DFT results

r2SCAN meta-GGA gives sphene (CaO$_{5}$SiTi) (No. 15) an average phonon frequency of the Ca atoms of 199 1/cm, an average phonon frequency of the Ti atoms of 310 1/cm, an average phonon frequency of the Si atoms of 580 1/cm and an average phonon frequency of the O atoms of 476 1/cm.

r2SCAN meta-GGA gives RbKAgF₆ (Cm, No. 8) an average phonon frequency of the Rb atoms of 89 1/cm, an average phonon frequency of the K atoms of 98 1/cm, an average phonon frequency of the Ag atoms of 234 1/cm and an average phonon frequency of the F atoms of 253 1/cm.

r2SCAN meta-GGA predicts that Cu2InAlSeS3 (P1) has an average phonon frequency of the Cu atoms of 110 1/cm, an average phonon frequency of the In atoms of 125 1/cm, an average phonon frequency of the Al atoms of 318 1/cm, an average phonon frequency of the Se atoms of 161 1/cm and an average phonon frequency of the S atoms of 271 1/cm.

r2SCAN+rVV10 predicts that the barium cadmium antimonide Ba$_{2}$Cd$_{2}$Sb$_{3}$ (No. 12) has an average phonon frequency of the Ba atoms of 81 1/cm, an average phonon frequency of the Cd atoms of 88 1/cm and an average phonon frequency of the Sb atoms of 103 1/cm.

r2SCAN+rVV10 gives I$_{3}$La$_{2}$N (No. 12) an average phonon frequency of the La atoms of 119 1/cm, an average phonon frequency of the N atoms of 360 1/cm and an average phonon frequency of the I atoms of 83 1/cm.

r2SCAN+rVV10 predicts that Sr3GaP3 (Cmce) has an average phonon frequency of the Sr atoms of 111 1/cm, an average phonon frequency of the Ga atoms of 176 1/cm and an average phonon frequency of the P atoms of 224 1/cm.

r2SCAN meta-GGA predicts that Sc2Ni2Sn (P4/mbm) has an average phonon frequency of the Sc atoms of 191 1/cm, an average phonon frequency of the Ni atoms of 142 1/cm and an average phonon frequency of the Sn atoms of 116 1/cm.

r2SCAN meta-GGA predicts that RhSbO4 (I41md) has an average phonon frequency of the Rh atoms of 263 1/cm, an average phonon frequency of the Sb atoms of 236 1/cm and an average phonon frequency of the O atoms of 489 1/cm.

r2SCAN meta-GGA gives monoclinic Cr$_{2}$K$_{3}$NaO$_{8}$ an average phonon frequency of the K atoms of 120 1/cm, an average phonon frequency of the Na atoms of 202 1/cm, an average phonon frequency of the Cr atoms of 448 1/cm and an average phonon frequency of the O atoms of 414 1/cm.

r2SCAN meta-GGA predicts that Ga$_{3}$Ge$_{2}$O$_{14}$SbSr$_{3}$ (No. 150) has an average phonon frequency of the Sr atoms of 131 1/cm, an average phonon frequency of the Ga atoms of 249 1/cm, an average phonon frequency of the Ge atoms of 301 1/cm, an average phonon frequency of the Sb atoms of 242 1/cm and an average phonon frequency of the O atoms of 458 1/cm.

r2SCAN meta-GGA gives the palladium chromium oxide PdCrO$_{4}$ (No. 65) a centroid of the phonon DOS of 416 1/cm, a Θ$_{D}$ from the first moment of the phonon DOS of 798 K, a largest gap in the phonon spectrum of 0 1/cm, a zero-point energy (ZPE) of 77.3 meV/atom and a c$_{v}$ at 298 K of 0.479 J/g·K.

r2SCAN meta-GGA gives the europium germanide EuGe$_{3}$ (No. 194) an average phonon frequency of the Eu atoms of 78 1/cm and an average phonon frequency of the Ge atoms of 126 1/cm.

r2SCAN+U gives the barium cobalt tin oxide Ba$_{3}$CoSn$_{2}$O$_{9}$ (No. 164) an average phonon frequency of the Ba atoms of 111 1/cm, an average phonon frequency of the Co atoms of 214 1/cm, an average phonon frequency of the Sn atoms of 211 1/cm and an average phonon frequency of the O atoms of 359 1/cm.

r2SCAN+rVV10 predicts that the rubidium copper gold bromide Rb$_{2}$CuAuBr$_{6}$ (No. 139) has an average phonon frequency of the Rb atoms of 48 1/cm, an average phonon frequency of the Cu atoms of 122 1/cm, an average phonon frequency of the Au atoms of 107 1/cm and an average phonon frequency of the Br atoms of 94 1/cm.

r2SCAN meta-GGA gives the tungsten germanide W$_{5}$Ge$_{3}$ (No. 140) an average phonon frequency of the W atoms of 125 1/cm and an average phonon frequency of the Ge atoms of 210 1/cm.

r2SCAN+rVV10 gives the thallium cadmium tin telluride Tl$_{2}$CdSnTe$_{4}$ (No. 121) an average phonon frequency of the Tl atoms of 37 1/cm, an average phonon frequency of the Cd atoms of 89 1/cm, an average phonon frequency of the Sn atoms of 129 1/cm and an average phonon frequency of the Te atoms of 89 1/cm.